First-principles data

Q: What does r2SCAN+rVV10 give for K2HgS2 (space group Pbcm)?
A: The unit cell volume is 594.4 Å³ and the number of formula units Z is 4.

Q: What does r2SCAN+rVV10 give for intermetallic Th4OsBi3 (space group P2/c)?
A: The unit cell volume (Z = 2) is 514.7 Å³.

Q: What does r²SCAN give for CsAlGe3O8 (space group P-1)?
A: The cell volume is 1079 Å³ and the number of formula units Z is 6.

Q: What does GFN1-xTB (tight binding) give for zinc-blende boron phosphide?
A: The unit cell volume is 95.75 Å³ and the number of formula units Z is 4.

Task: estimate the r²SCAN result for intermetallic Mo2CuAl (space group I4/mmm).
Answer: unit cell volume 115.1 Å³ and number of atoms in the cell 8

Task: estimate the Stillinger-Weber (force field) result for cadmium mercury selenide (CdHgSe2) (space group P3m1).
Answer: unit cell volume 223.3 Å³ and number of formula units Z 2

Task: estimate the HSE06 result for potassium sodium magnesium phosphide (KNaMg2P2) (space group P4mm).
Answer: cell volume V 139.9 Å³, number of atoms in the cell 6 and volume per atom 23.31 Å³

Task: estimate the r²SCAN result for barium lead copper sulfide (BaPb6Cu2S8) (space group P4_332).
Answer: volume of the conventional unit cell (68 atoms) 1739 Å³ and volume per atom 25.57 Å³

Q: What does r2SCAN+D3(BJ) give for lanthanum tantalate (space group I4_1/amd)?
A: The unit cell volume is 394.2 Å³, the number of atoms in the cell is 24 and the volume per atom is 16.42 Å³.

Q: What does LDA give for stillwellite-type SrBPO5 (space group P3221)?
A: The conventional cell volume is 268.0 Å³ and the number of atoms in the cell is 24.

Task: estimate the r²SCAN result for HfTi2W3N6 (space group P3m1).
Answer: unit cell volume 122.7 Å³, number of atoms in the cell 12 and volume per atom 10.22 Å³

Task: estimate the r2SCAN+rVV10 result for Ag2HgGeTe4 (space group I-42m).
Answer: volume of the unit cell (Z = 2) 506.2 Å³ and volume per atom 31.64 Å³

Q: What does HSE12s give for Ti3Co2Si3 (space group Cmcm)?
A: The volume of the unit cell (Z = 4) is 420.1 Å³.

Q: What does MACE-MPA-0 (machine-learned potential) give for PbCdSn2TeSe3 (space group Fmmm)?
A: The cell volume (Z = 8) is 1833 Å³.

Task: estimate the r²SCAN result for palladium cobalt copper oxide (Pd4CoCu3O8) (space group R-3m).
Answer: cell volume V (hexagonal axes) 520.6 Å³ and number of formula units Z 3

Q: What does vdW-DF-cx give for B2 LuAu (space group Pm-3m)?
A: The volume of the conventional unit cell (2 atoms) is 42.10 Å³ and the volume per atom is 21.05 Å³.

Q: What does PBE give for 4H-Ge (space group P63/mmc)?
A: The unit-cell volume is 191.7 Å³, the number of atoms in the cell is 8 and the volume per atom is 23.97 Å³.

Task: estimate the r2SCAN+rVV10 result for intermetallic Pd2NiIn (space group P4/mmm).
Answer: cell volume V (Z = 1) 59.18 Å³

Q: What does rev-vdW-DF2 give for tantalum tungsten niobium selenide (Ta2WNbSe8) (space group P-6m2)?
A: The unit cell volume (Z = 1) is 261.2 Å³ and the volume per atom is 21.77 Å³.

Q: What does r²SCAN give for intermetallic TbAl4 (space group Imma)?
A: The volume of the unit cell is 376.8 Å³ and the number of atoms in the cell is 20.

Q: What does PBEsol give for indium aluminum selenide (InAlSe2) (space group R3m)?
A: The conventional cell volume (hexagonal axes) is 270.9 Å³, the number of formula units Z is 3 and the volume per atom is 22.57 Å³.

Q: What does LDA+U give for rubidium lithium cadmium fluoride (RbLiCdF6) (space group P312)?
A: The cell volume (Z = 1) is 139.0 Å³.

Q: What does PET-MAD-S 1.6 (machine-learned potential) give for rubidium potassium gallium fluoride (RbKGaF5) (space group Pmmm)?
A: The unit cell volume is 141.9 Å³, the number of atoms in the cell is 8 and the volume per atom is 17.73 Å³.

Task: estimate the r²SCAN result for cubic calcium titanate (space group Pm-3m).
Answer: conventional cell volume 57.16 Å³, number of formula units Z 1 and volume per atom 11.43 Å³

Q: What does r²SCAN give for cadmium metaarsenate (space group P-31m)?
A: The unit cell volume (Z = 1) is 99.72 Å³.

Q: What does PBEsol give for stannite-type copper zinc germanium sulfide?
A: The cell volume is 290.8 Å³, the number of atoms in the cell is 16 and the volume per atom is 18.18 Å³.

Task: estimate the PBEsol result for ytterbium(II) chloride (space group Pnnm).
Answer: unit-cell volume 156.1 Å³, number of atoms in the cell 6 and volume per atom 26.01 Å³

Task: estimate the r2SCAN+rVV10 result for aluminum gallium arsenide (Al2GaAs3) (space group Cmc2_1).
Answer: unit cell volume (24 atoms) 543.8 Å³ and volume per atom 22.66 Å³

Task: estimate the PET-OMat-S+D3(BJ) (machine-learned potential) result for Al2SSeTe (space group Cm).
Answer: volume of the unit cell 255.5 Å³ and number of atoms in the cell 10

Q: What does PBEsol give for tantalum tetratelluride (space group P4/mcc)?
A: The volume of the unit cell is 286.9 Å³, the number of atoms in the cell is 10 and the volume per atom is 28.69 Å³.

Q: What does PBE give for orthorhombic SrSnO3 (space group Pnma)?
A: The unit-cell volume is 275.7 Å³ and the number of formula units Z is 4.

Task: estimate the MACE-MPA-0+D3(BJ) (machine-learned potential) result for lithium tantalum niobium oxide (Li2TaNbO6) (space group R-3).
Answer: unit cell volume (hexagonal axes) 323.3 Å³ and number of formula units Z 3